Simulation summary

crystal & symmetry & method & remark & result & observed \\
\hline
Li2MgGe3 & Cmcm & r2SCAN+rVV10 & - & crystal density 3.84 g/cm^3; energy above the convex hull of competing phases 24 meV per atom; atomization energy per atom 3.14 eV/atom; density of states at the Fermi level 0.20 per eV per atom & - \\
SiS$_{2}$F$_{12}$ & #147 & r2SCAN+rVV10 & - & crystal density 2.62 g/cm^3; energy above the convex hull of competing phases 13 meV per atom; atomization energy per atom 3.74 eV/atom & - \\
amorphous Hf67Ba18La15 oxide & - & r2SCAN+rVV10 & a learned potential made the glass & mass per unit volume 7.905 g/cm^3; E-modulus 93.585 GPa; ⟨CN_cation⟩ 6.418; bond length averaged over all bonds 2.297 Å; formation energy -3.669 eV/atom & - \\
CuAu-ordered CuAlS$_{2}$ & - & r2SCAN & - & crystal density 3.51 g/cm^3; energy above the convex hull of competing phases 13 meV per atom; atomization energy per atom 4.30 eV/atom & CuAlS2 (I-42d): density = 3.45 g/cm³ \\
Pb2Se3 & P-3m1 & rev-vdW-DF2 & - & crystal density 7.71 g/cm^3; energy above the convex hull of competing phases 176 meV per atom; density of states at the Fermi level 0.43 per eV per atom & - \\
ζ-Nb$_{4}$C$_{3}$ & - & r2SCAN & - & crystal density 7.742 g/cm^3; average nearest-neighbor distance 2.203 Å; a-axis lattice constant 3.152 Å; mean nearest-neighbour (NN) distance of niobium for a coordination number of 3 2.205 Å & a = 3.14, c = 30.1 Å (laitakarite type) \\
amorphous Al$_{2}$O$_{3}$-SiO$_{2}$-Y$_{2}$O$_{3}$ (42.5 mol% SiO$_{2}$ and 3.9 mol% Y$_{2}$O$_{3}$, balance Al$_{2}$O$_{3}$) & - & a learned potential & - & density (d) 2.855 g/cm^3; atomic number density 80.154 atoms/nm³; ⟨CN_cation⟩ 4.394 & - \\
Sb4SiSe7 & P-3m1 & HSE06+D3 & - & crystal density 6.08 g/cm^3; energy above the convex hull of competing phases 118 meV per atom & - \\
LaAgMgSe3 & P63/mmc & r2SCAN+rVV10 & - & crystal density 5.56 g/cm^3; energy above the convex hull of competing phases 255 meV per atom; atomization energy per atom 4.15 eV/atom & - \\
Hg2Zn3Te5 & P-6m2 & r2SCAN+rVV10 & - & crystal density 6.61 g/cm^3; energy above the convex hull of competing phases 209 meV per atom; atomization energy per atom 2.08 eV/atom; density of states at the Fermi level 0.48 per eV per atom & - \\
Y2CoRuO6 & P21/c & r2SCAN+U & - & crystal density 6.30 g/cm^3 & - \\
PrNbO$_{4}$ & #15 & r2SCAN & - & crystal density 6.01 g/cm^3; energy above the convex hull of competing phases -98 meV per atom & - \\
CdAl$_{4}$As$_{4}$Se & #160 & r2SCAN & - & crystal density 4.17 g/cm^3; energy above the convex hull of competing phases 11 meV per atom; atomization energy per atom 3.59 eV/atom & - \\
BeHg$_{3}$TeS$_{3}$ & #38 & r2SCAN & - & crystal density 6.926 g/cm^3; average nearest-neighbor distance 2.377 Å; a-axis lattice constant 4.174 Å; unit-cell edge length b 8.175 Å; c 11.73 Å; mean nearest-neighbour (NN) distance of tellurium for a coordination number of 4 2.649 Å & - \\
Sb$_{4}$GaPAs$_{4}$ & #160 & PBEsol & - & crystal density 4.948 g/cm^3; average nearest-neighbor distance 2.592 Å; a-axis lattice constant 3.879 Å; c 68.58 Å; average Sb-site bond length (4 nearest neighbors) 2.864 Å & - \\
Y$_{3}$Ir$_{4}$Tl$_{2}$ & #139 & r2SCAN & - & crystal density 12.75 g/cm^3; atomization energy per atom 5.42 eV/atom; density of states at the Fermi level 0.406 per eV per atom & - \\